AuSn2Se in R-3m was studied in r2SCAN+rVV10, where its energy of formation equals -0.24 eV per atom.
Within r²SCAN, MgZn<sub>2</sub>(AsO<sub>4</sub>)<sub>2</sub> in P2<sub>1</sub>/c, #14 (at 600 K) is found to have a lattice thermal conductivity (a) of 1.6 W/(m K), a lattice thermal conductivity (b) of 1.1 W/(m K) and a lattice thermal conductivity (c) of 1.3 W/(m K).
Within r²SCAN, Ga<sub>8</sub>As<sub>7</sub>P in F-43m, #216 is found to have a vibrational free energy (50 K) of 35 meV/atom, a vibrational free energy (100 K) of 31 meV/atom, a vibrational free energy (200 K) of 14 meV/atom, a vibrational free energy (298 K) of -13 meV/atom, a vibrational free energy (600 K) of -140 meV/atom and a vibrational free energy (1000 K) of -368 meV/atom.
Cu<sub>2</sub>InAlSe<sub>2</sub>S<sub>2</sub> in C2, #5 was studied in r2SCAN + SOC (remark: The undoped crystal's own electrons and holes change the coefficient by 10 μV/K or more up to 10¹⁸ per cm³ at 900 K, and the second set's often at heavier doping and lower temperature too. Those values hang on the gap, and on giving electrons and holes the same relaxation time. r2SCAN usually makes a gap too narrow. HSE06 gives these bands a gap of 1.71 eV), where its undoped Seebeck coefficient with scattering by density of states (600 K) equals -730 μV/K and its undoped Seebeck coefficient with scattering by density of states (900 K) equals -463 μV/K.